HgZn₅S₅Se (P3m1) / Stillinger-Weber (force field) / shear modulus (Hill average): 27.94 GPa / Young's modulus (Hill average): 75.32 GPa / elastic constant C11: 118.6 GPa / elastic constant C12: 62.16 GPa / elastic constant C13: 62.32 GPa / elastic constant C33: 132.3 GPa
IrAsP (P2₁/c) / HSE06 with spin–orbit coupling / undoped Seebeck coefficient (600 K): 639 μV/K / undoped Seebeck coefficient (900 K): 465 μV/K
LiV₂O₂F₃ (Cc) / HSE06 hybrid DFT / calculated least direct gap: 2.69 eV
SrAlSi₅O₂N₇ (P1), free holes / r2SCAN with spin–orbit coupling / highest power factor over relaxation time (300 K): 6.8 ×10¹⁰ W/(m K² s) / highest power factor over relaxation time (600 K): 15 ×10¹⁰ W/(m K² s) / highest power factor over relaxation time (900 K): 18 ×10¹⁰ W/(m K² s)
AlSb(001) with a WB overlayer / r2SCAN meta-GGA / interface energy: 1.42 J/m²
Al₂CrO₅ (C2/c) / r2SCAN+U / rms displacement at 298 K (O, a): 0.064 Å / rms displacement at 298 K (O, b): 0.060 Å / rms displacement at 298 K (O, c): 0.063 Å
cubic TmAu(110)/post-perovskite CaPtO₃(110) interface / r2SCAN+rVV10 (remark: this method failed a lab check: work of separation) / work of separation: 4.95 J/m²
WReIrB₆ (Ama2) / HSE06 hybrid DFT / calculated band gap: 0.0 eV
In₄BP₅ (R3m), in the Ga₄BP₅ lattice / r2SCAN+D3(BJ)-ATM / density of states within about 0.2 eV of the Fermi level: 0.023 states/eV per atom
Ba2SnTeSe5 (Cmc21) / r2SCAN+rVV10 / calculated band gap: 0.0 eV
Os(0001)/β-silicon nitride-type Si₃N₄(10−10) interface / r2SCAN+rVV10 / spacing: 2.01 Å
Na₂TcH₉ (P-62m) / r2SCAN meta-GGA / distance to the next valence band: 0.00 eV
AlTi₂AsO₈ (I-42d) / HSE06 hybrid DFT / calculated least direct gap: 4.03 eV / calculated band gap with spin-orbit coupling: 4.02 eV / density: 4.24 g/cm³ / energy above competing phases: 64 meV/atom
Sb3GaS4Te2 (Cm) / HISS / calculated band gap: 0.0 eV
amorphous 55.6ZnO-33.3GeO₂-11.1In₂O₃ (mol%) / r2SCAN+rVV10 (remark: a learned potential made the glass) / mean Born charge (Ge): 3.28 e / mean Born charge (In): 3.21 e / mean Born charge (O): -1.93 e / mean Born charge (Zn): 2.13 e
MnRu₃Ga₄ (P4/mmm) / DFT (PBEsol) / density of states within about 0.2 eV of the Fermi level: 0.705 states/eV per atom / spin polarisation near the Fermi level: -5.32 % / shear modulus (Hill average): 85.35 GPa / Young's modulus (Hill average): 222.8 GPa / elastic constant C11: 266.8 GPa / elastic constant C12: 135.7 GPa